First-principles data

With r2SCAN, we obtain for TbTmMgS4 [Imma, #74] (remark: 4f levels left out) a ΔE_hull of 11 meV per atom and a density ρ of 4.68 g/cm^3.
With r2SCAN, we obtain for ZrTa2C [Cmmm, #65] a softest optical mode frequency at q = 0 (negative if unstable) of 110.8 1/cm.
With PBEsol, we obtain for Si-site Br (6-fold site) in Fe3Al2Si3 [P-1, #2] (1 in 12) a total magnetic moment per cell of 1 Bohr magnetons and a maximum spin magnetic moment on a single atom of 0.686 Bohr magnetons.
With r2SCAN, we obtain for Rh5Si3 [Pbam, #55] a calculated Eg of 0.00 eV.
Calculations on Pd6Ag3Sb [P2_1/m, #11] with r2SCAN yield a ρ × λ (worst axis) of 24.6 ×10⁻¹⁶ Ω m².
Calculations on BaNiF4 [Cmc21] with r2SCAN+U yield an electric field gradient Vzz at Ba of 13.2 ×10²¹ V/m², an asymmetry parameter of the electric field gradient at Ba of 0.28, a magnitude of e²qQ/h at the Ba site of 75.5 MHz, a highest nuclear quadrupole resonance frequency of barium of 38.2 MHz, an electric field gradient Vzz at Ni of 4.09 ×10²¹ V/m² and an asymmetry parameter of the electric field gradient at Ni of 0.30.
Calculations on a Zn-on-Ti antisite defect in ilmenite-type ZnTiO3 [R-3, #148] with r2SCAN with HSE06 band edges yield a number of unpaired electrons in the 0 charge state of 2, a number of unpaired electrons in the -1 charge state of 1 and a number of unpaired electrons in the -2 charge state of 0.00.
Calculations on Ba2Pt4AgAs3 [P-4m2, #115] with r2SCAN yield a mean ε2 over 800–2500 nm (interband only, no Drude term) of 18.
With r2SCAN, we obtain for Zr4SnSiC2 [P-6m2, #187] an atomic volume of 17.1 Å³/atom.
With r2SCAN, we obtain for CaMg2WO6 [R3] a mean net atomic charge of Ca from Bader analysis of 1.60 e, a mean net atomic charge of Mg from Bader analysis of 1.76 e, a mean net atomic charge of W from Bader analysis of 3.15 e and a mean net atomic charge of O from Bader analysis of -1.38 e.
With r2SCAN, we obtain for V2MnPd9 [P4/mmm, #123] a density ρ of 10.54 g/cm^3, an average nearest-neighbor distance ⟨dNN⟩ of 2.701 Å, a unit-cell parameter a of 3.868 Å, a c lattice constant of 11.73 Å and an avg. NN distance at the V site (12 neighbors) of 2.732 Å.
With r2SCAN+U, we obtain for Sr6ScCr(BO3)6 [R-3, #148] a mn* parallel to the (001) plane of 7.2 mₑ and an electron effective mass along c of 10 mₑ.
With DD-RSH-CAM, we obtain for interstitial H in tetragonal PbTiO3 [P4mm] a ZPL for capture of a valence-band hole (initial charge state 0) of 2.78 eV, a relaxation energy E_rel (hole capture, initial charge 0) of 1.12 eV, an average phonon energy ⟨ħω⟩ for hole trapping at a defect of charge 0 of 80 meV, a lower-bound Huang-Rhys factor for capture of a hole by the defect with charge 0 of 14.0, a classical hole capture barrier from the configuration coordinate diagram (initial charge 0) of 0.61 eV and a luminescence band maximum for radiative capture of a hole by the defect with charge 0 of 1.66 eV.
With r2SCAN, we obtain for CaGd2O4 [Fd-3m, #227] (at 600 K) an upper cut-off frequency enclosing 50% of the integrated spectral thermal conductivity κ(ω) for 100 nm grains of 64 1/cm and an upper cut-off frequency enclosing 90% of the integrated spectral thermal conductivity κ(ω) for 100 nm grains of 125 1/cm.
Calculations on HfGa2 [Imma, #74] with r2SCAN yield an interband part of Im ε(ω) at a photon energy of 3 eV of 22 and an interband part of Im ε(ω) at a photon energy of 5 eV of 13.
With r2SCAN+U, we obtain for Fe2NbV3(PO4)6 [P1] a mean Fe Bader volume of 11.4 Å³, a mean Nb Bader volume of 8.9 Å³, a mean V Bader volume of 7.9 Å³, a mean P Bader volume of 2.8 Å³ and a mean O Bader volume of 15.3 Å³.
Calculations on Sc2O3 [R-3c] with HSE06, on the structure from r2SCAN yield an optical dielectric constant ε∞ calculated with HSE06 of 4.04. As measured, Sc2O3 (Ia-3) has an electronic permittivity of 3.96 (square of refractive index).
With r2SCAN+rVV10 with HSE06 band edges, we obtain for Cu(111) bonded to SrMoO4(112) an electron Schottky barrier of 1.12 eV.
With MACE-MPA-0 (machine-learned potential), we obtain for Mo3Mn3Ir3SiGe2 [Imm2] an E_f of -0.26 eV/atom.
With r2SCAN, we obtain for ScCuIn5 [P4/mmm, #123] (remark: metallic, and in good metals electrons carry most of the heat) a ratio of bulk to shear moduli (K/G) of 3.72, a speed of sound (longitudinal) of 3.50 km s⁻¹, a transverse sound velocity of 1.56 km s⁻¹, an average sound velocity of 1.75 km s⁻¹, a Debye characteristic temperature of 186 K and a minimum lattice contribution to the thermal conductivity of 0.47 W/m·K.
Calculations on Nb4SnC2Sb [P-6m2] with r2SCAN (remark: metallic, and in good metals electrons carry most of the heat) yield a ratio of bulk to shear moduli (K/G) of 2.07, a speed of sound (longitudinal) of 5.84 km s⁻¹, a transverse sound velocity of 3.16 km s⁻¹, an average sound velocity of 3.53 km s⁻¹, a Debye characteristic temperature of 418 K and a minimum lattice contribution to the thermal conductivity of 1.1 W/m·K.
Calculations on Ba2LaBiO6 [C2/m] with r2SCAN yield a mh* (4° from c) of 2.6 mₑ, a mh* along b of 2.9 mₑ and a valence-band hole effective mass at an angle of 4° to the reciprocal axis a* of 6.2 mₑ.
With r2SCAN, we obtain for LiTaN2 [R-3m, #166] an average electron effective mass of 0.53 mₑ.
Calculations on Ga4AsP2Sb [I-4] with SCAN yield an average electron effective mass of 0.08 mₑ.